Calculated properties

With SevenNet-0 (machine-learned potential), we obtain for AuCuAl (F-43m) a formation energy per atom of -0.1 eV atom⁻¹.
Calculations on beta-silver gallium oxide with PBE yield a density of 6.12 g cm⁻³, a decomposition energy ΔE<sub>d</sub> (compound minus competing phases) of 79 meV/atom and a cohesive energy per atom of 3.99 eV atom⁻¹.
Calculations on Tc<sub>2</sub>FeB<sub>2</sub> (P4/mbm) with r2SCAN yield a density of 8.97 g cm⁻³, a decomposition energy ΔE<sub>d</sub> (compound minus competing phases) of 10 meV/atom, a cohesive energy per atom of 6.25 eV atom⁻¹ and a total density of states (TDOS) at E<sub>F</sub> of 0.57 per eV per atom.
Calculations on SrZnSbF (P4/nmm) with PET-OMAD-S (machine-learned potential) yield a bulk modulus B<sub>0</sub> of 48 GPa.
With HSE06, we obtain for Sr3MgPbSn (Pmc21) an average volume per atom of 34 A^3/atom.
With PBEsol, we obtain for AgCuAl (F-43m) a lowest zone-center optical phonon frequency (negative if imaginary) of 174.1 cm⁻¹ and an electronic mean free path at room temperature of 12.30 nm.
With r2SCAN, we obtain for RbPb4CuTe5 (I-4) a magnetic moment of 0.0 Bohr magnetons per atom.
Calculations on ScSI (P3m1) with PBE yield an energy cost of exfoliation per unit area (ΔE<sub>exf</sub>) of 1.5 meV Å⁻².
Calculations on α-ThSi2-type LaSi2 (I41/amd) with PBEsol yield a ratio of the resistivity along the least conductive direction to that along the most conductive of 1.07, an intrinsic (phonon-limited) resistivity along the easy transport direction at room temperature of 19.72 μΩ-cm, a resistivity of a square wire of width 8 nm at room temperature of 33.4 μΩ-cm, an electron mean free time in the Drude model at room temperature of 8.4 fs, a Drude plasma frequency ω<sub>p</sub> from PBEsol of 5.32 eV and an electron-phonon resistivity at 77 K in the Ziman approximation of 2.68 μΩ-cm.
With r2SCAN, we obtain for CsCr<sub>3</sub>As<sub>3</sub> (P2<sub>1</sub>/m) a max. atomic moment of 2.63 Bohr magnetons, a saturation magnetisation μ_0M_s of 0.16 T, a magnitude of the spin polarisation of the Fermi-level density of states of 69 % and a min(E<sub>non</sub>-FM) − E<sub>FM</sub> of -141 meV per magnetic atom.
Calculations on Ba<sub>2</sub>LaBiO<sub>6</sub> (Fm-3m) with r2SCANh yield a calculated lowest direct bandgap of 4.02 eV, a density of 6.96 g cm⁻³ and a decomposition energy ΔE<sub>d</sub> (compound minus competing phases) of 28 meV/atom. In experiments on Ba2LaBiO6 (monoclinic double perovskite, C2/m), the optical gap is 1.77 eV (powder, diffuse reflectance).
Calculations on Rb<sub>2</sub>(N<sub>3</sub>)I (P4/mbm) with rev-vdW-DF2 yield a calculated E<sub>gap</sub> of 4.0 eV.